Crystal & Symmetry & Functional & Result \\
\hline
ordered Mg$_{0.25}$Hg$_{0.75}$S$_{0.5}$Se$_{0.5}$ & R3m, rhombohedral & WC & unit-cell volume (hexagonal axes) 651.3 Å³; number of atoms in the cell 24 \\
Al$_{31}$Ba$_{16}$SbO$_{64}$ & P1, triclinic & r2SCAN & unit-cell volume (Z = 1) 1671 Å³ \\